When Ta₂Mn₂FeAl [Cmcm] is calculated with PBEsol+DMFT, the electronic heat capacity coefficient γ is 62.94 mJ/(mol K²). When TiPdNiSi [F4̄3m] is calculated with PBEsol+DMFT, the electronic heat capacity coefficient γ is 6.228 mJ/(mol K²). We ran PBEsol+DMFT on HfNbSe₄ [P3̄m1] and found that its electronic heat capacity coefficient γ is 8.664 mJ/(mol K²). When CsFe₂SbP [Cmcm] is calculated with PBEsol+DMFT, the electronic heat capacity coefficient γ is 33.045 mJ/(mol K²). We ran PBEsol+DMFT on MgRuGa [Pmmm] and found that its electronic heat capacity coefficient γ is 4.446 mJ/(mol K²). We ran PBEsol+DMFT on SnRuGe [F4̄3m] and found that its electronic heat capacity coefficient γ is 6.972 mJ/(mol K²). We ran PBEsol+DMFT on BaRh2Cd [R-3m] and found that its electronic heat capacity coefficient γ is 5.492 mJ/(mol K²). When Rh₆CuNiAl₄ [I4/mmm] is calculated with PBEsol+DMFT, the electronic heat capacity coefficient γ is 29.32 mJ/(mol K²). When IrCu [Pm-3m] is calculated with PBEsol+DMFT, the electronic heat capacity coefficient γ is 12.190 mJ/(mol K²). We ran PBEsol+DMFT on the (100) surface of TlFeSe₂ [C2/m] (film 10.3 angstroms in thickness) (remark: not the ground state) and found that its electronic heat capacity coefficient γ is 10.676 mJ/(mol K²). We ran PBEsol+DMFT on the (101̄1) surface of TiCo₆Si₆ [P6/mmm] (film 3.6 angstroms in thickness) and found that its electronic heat capacity coefficient γ is 79.88 mJ/(mol K²). We ran PBEsol+DMFT on ScNbSn [P4/nmm] and found that its electronic heat capacity coefficient γ is 9.507 mJ/(mol K²).